First-principles data

PET-OMat-S (machine-learned potential) gives HgSnSe2 (space group R-3m) a unit cell volume (hexagonal axes, Z = 3) of 312.4 Å³. r2SCAN predicts that SrTiTeO6 (space group P312) has a unit cell volume of 125.3 Å³ and a number of formula units Z of 1. r²SCAN+D3(BJ) gives TiSn2Pt2Se10 (space group C2/m) a unit cell volume (Z = 2) of 714.0 Å³ and a volume per atom of 23.80 Å³. r2SCAN predicts that Y3Co4As4 (space group Immm) has a unit cell volume of 367.7 Å³ and a number of atoms in the cell of 22. PBEsol predicts that FeCo3PtNi3 (space group Pmm2) has a unit cell volume of 89.76 Å³ and a number of formula units Z of 1. r2SCAN gives B2 TiBe a unit cell volume of 25.10 Å³ and a number of formula units Z of 1. PBEsol predicts that Ba3InS4Cl (space group I4/mcm) has a unit cell volume (Z = 4) of 976.0 Å³ and a volume per atom of 27.11 Å³. HSE06 gives MnIrCoGe (space group F-43m) a unit cell volume (Z = 4) of 212.0 Å³. r2SCAN predicts that Sn3Hg3Se5Te (space group P4mm) has a unit cell volume (12 atoms) of 316.9 Å³. r2SCAN gives In2AlS4 (space group I-4) a unit cell volume (14 atoms) of 360.9 Å³. r2SCAN gives LuFeSi (space group Pnma) a unit cell volume (12 atoms) of 186.6 Å³. r2SCAN predicts that Ca6La3Os (space group P21/m) has a unit cell volume of 817.8 Å³ and a number of formula units Z of 2. r2SCAN predicts that Li3Tl2CuFe2Se6 (space group P2) has a unit cell volume (14 atoms) of 327.9 Å³. PET-OMat-S (machine-learned potential) gives Ta4VSi (space group Amm2) a unit cell volume of 199.3 Å³ and a number of formula units Z of 2. PBE+D3(BJ) gives SnBi2P2I2 (space group R3m) a unit cell volume (hexagonal axes) of 598.3 Å³ and a number of atoms in the cell of 21. r2SCAN gives TaNbO5 (space group Pmc21) a unit cell volume (14 atoms) of 241.5 Å³. PET-MAD-S 1.6 (machine-learned potential) gives Ge3P4 (space group P63/m) a unit cell volume of 332.8 Å³ and a number of atoms in the cell of 14. CHGNet 0.3.0 (machine-learned potential) predicts that scheelite-type SrZnF4 has a unit cell volume (Z = 4) of 360.4 Å³. PBE gives Ge2Si (space group I4/mmm) a unit cell volume (6 atoms) of 112.7 Å³. r2SCAN gives NbFe3Ni12 (space group P4/mmm) a unit cell volume (Z = 1) of 178.7 Å³ and a volume per atom of 11.17 Å³. r²SCAN+rVV10 gives SrPbHf2O6 (space group Imm2) a unit cell volume (Z = 2) of 273.8 Å³ and a volume per atom of 13.69 Å³. PBE+D3 gives HgZn3S3Te (space group Cm) a unit cell volume of 373.0 Å³ and a number of formula units Z of 2. r2SCAN predicts that NiVO3 (space group P-1) has a unit cell volume (Z = 2) of 96.90 Å³. r2SCAN predicts that YMg14Nb (space group Amm2) has a unit cell volume (Z = 2) of 734.7 Å³. r²SCAN+rVV10 gives Ba2PdP3 (space group P21/c) a unit cell volume of 595.4 Å³, a number of formula units Z of 4 and a volume per atom of 24.81 Å³. r2SCAN predicts that Ca6PdPb (space group Immm) has a unit cell volume of 1069 Å³ and a number of atoms in the cell of 32. HSE06 predicts that La2UN2 (space group P-3m1) has a unit cell volume of 107.4 Å³ and a number of formula units Z of 1. r²SCAN+D3(BJ) gives SrBaTi2O6 (space group P4/mmm) a unit cell volume of 122.2 Å³ and a number of formula units Z of 1. PBE+D3(BJ) gives P2Se5 (diphosphorus pentaselenide) (space group Fdd2) a unit cell volume of 1521 Å³, a number of formula units Z of 8 and a volume per atom of 27.17 Å³. rMS-RPBEl gives NiAgIn4 (space group P4/mmm) a unit cell volume (Z = 1) of 130.3 Å³. r2SCAN predicts that SnGeSe (space group P4/nmm) has a unit cell volume (6 atoms) of 143.4 Å³. r2SCAN predicts that VCr4GaGe2 (space group I4/mcm) has a unit cell volume of 459.8 Å³, a number of formula units Z of 4 and a volume per atom of 14.37 Å³.